| compound | symmetry | method | result |
|---|---|---|---|
| Al<sub>2</sub>GaSb<sub>3</sub> | P3m1 | PET-MAD-S 1.6 (machine-learned potential) | conventional cell volume 176.1 Å³; number of formula units Z 1 |
| ordered Mg<sub>0.25</sub>Hg<sub>0.25</sub>Zn<sub>0.5</sub>Te<sub>0.5</sub>Se<sub>0.5</sub> | P1 | HSE06 | unit cell volume 227.0 Å³; number of atoms in the cell 8 |
| Ba<sub>4</sub>TeSI<sub>2</sub> | P2/m | PBEsol | unit cell volume 306.6 Å³; number of atoms in the cell 8 |
| Au3TaTe4 | P-42m | PBEsol | unit cell volume 216.6 Å³; number of atoms in the cell 8 |
| lithium orthomolybdate | I-42m | PBE | unit cell volume (Z = 2) 196.0 Å³ |
| ZrNbTiN3 | P-3m1 | r2SCAN | cell volume (12 atoms) 128.6 Å³ |
| magnesium dititanate | Cmcm | HSE06 | cell volume V 419.5 Å³; number of formula units Z 4; volume per atom 13.11 Å³ |
| MoWGe4 | Cmmm | HSE06 | unit-cell volume 178.7 Å³; number of formula units Z 2 |
| titanium(II) selenide | P-6m2 | GFN1-xTB (tight binding) | unit cell volume 36.53 Å³; number of formula units Z 1 |
| VAlCsF<sub>6</sub> | Imma | PBE | conventional cell volume 556.6 Å³; number of atoms in the cell 36; volume per atom 15.46 Å³ |
| Ta2Ru5Co | P4/mmm | PBEsol | volume of the conventional unit cell 111.2 Å³; number of atoms in the cell 8 |
| YB6 | Pm-3m | revPBE | unit cell volume (7 atoms) 69.86 Å³ |